First-principles data

When Zr2AuAl in P4/mmm is calculated with r²SCAN, the Fermi-level DOS including spin-orbit effects is 0.85 per eV per atom.